DFT results

orthorhombic LaIrIn₄ [Pmma] was studied in DFT-r2SCAN, where its minimum Ir–In interatomic distance equals 2.62 Å and its minimum La–Ir interatomic distance equals 3.04 Å.

monoclinic K₂FeF₅ [C2/m] was studied in r2SCAN+U, where its linear strain along a (%) per 1% increase in volume equals 0.27, its Δb/b (%) per 1% ΔV/V equals 0.26 and its relative change in cell parameter c (%) for a relative volume change of 1% equals 0.41.